compound, source, Sommerfeld coefficient [mJ/(mol K²)]
YbCo2Zn20, measured, 7890
"URu2Si2 (I4/mmm, ThCr2Si2 type)", measured, 66
NbC0.770 (pressed powder), measured, 2.1
"Cu0.325Ti0.675 (amorphous, melt-spun ribbon)", measured, 5.1
"CeBe13 (Fm-3c, NaZn13 type, high-temperature linear term)", measured, 59
SmOs4Sb12, measured, 881
Nb0.8Ta0.2, measured, 7.2
"YBa2Cu4O8 (normal state, observed above Tc)", measured, 11
"Ti0.6490Nb0.3435Mn0.0075 (Im-3m, bcc, beta-annealed and quenched)", measured, 9.6
CeCo12B6, measured, 115
"ThNi3Al2 (polycrystal, Haucke compound)", measured, 15
Li, measured, 1.6
Nb0.6Ir0.4, measured, 3
K (bcc), measured, 2.1
Zn, measured, 0.7
Hf0.5Zr0.5V2 (Laves phase), measured, 85